{"compound": "ErCrCoSi2", "space_group": "P4/nmm, No. 129", "method": "PBEsol+DMFT at 600 K with a fixed double counting", "remark": "4f levels left out", "magnetic ions' share of the states at the poorer edge of the gap by DMFT, taken as 0 if there is no gap or a wide band sets it [%]": 0.00}
{"compound": "CrCoSi2", "space_group": "P21", "system": "double counting: fixed, bands: r2scan, kelvin: 600", "method": "r²SCAN+DMFT at 600 K with a fixed double counting", "magnetic ions' share of the states at the poorer edge of the gap by DMFT, taken as 0 if there is no gap or a wide band sets it [%]": 0.00}
{"compound": "Nb4GaC2", "space_group": "Cmcm", "method": "PBEsol+DMFT at 600 K with a fixed double counting", "magnetic ions' share of the states at the poorer edge of the gap by DMFT, taken as 0 if there is no gap or a wide band sets it [%]": 0.00}
{"compound": "MnRh3Al4", "space_group": "Im-3m", "system": "double counting: fixed, bands: r2scan, kelvin: 600", "method": "r²SCAN+DMFT at 600 K with a fixed double counting", "magnetic ions' share of the states at the poorer edge of the gap by DMFT, taken as 0 if there is no gap or a wide band sets it [%]": 0.00}
{"compound": "LaCoO3", "space_group": "Pnma, No. 62", "system": "double counting: following, kelvin: 600", "method": "PBEsol+DMFT at 600 K", "magnetic ions' share of the states at the poorer edge of the gap by DMFT, taken as 0 if there is no gap or a wide band sets it [%]": 71}
{"compound": "Co7Ge2", "space_group": "C2/m", "system": "double counting: fixed, bands: r2scan, kelvin: 600", "method": "r²SCAN+DMFT at 600 K with a fixed double counting", "magnetic ions' share of the states at the poorer edge of the gap by DMFT, taken as 0 if there is no gap or a wide band sets it [%]": 0.00}
{"compound": "ZrTiMn4", "space_group": "F-43m", "system": "double counting: fixed, bands: pbesol, kelvin: 600", "method": "PBEsol+DMFT at 600 K with a fixed double counting", "magnetic ions' share of the states at the poorer edge of the gap by DMFT, taken as 0 if there is no gap or a wide band sets it [%]": 0.00}